Simulation summary

| formula | symmetry | case | functional | remark | lowest stable charge state q_min [e] |
|---|---|---|---|---|---|
| beta-Si3N4 | - | complex of an oxygen substitutional on nitrogen and an oxygen substitutional on nitrogen | HSE06 | some electrons of O_N–O_N(-3) may be the host's own; shallow levels aren't counted | -3 |
| HfZrO4 | Pc | complex of a lanthanum substitutional on hafnium and a silicon substitutional on hafnium, an ordered alloy | HSE06 | some electrons of La_Hf–Si_Hf(-3) may be the host's own; shallow levels aren't counted | -3 |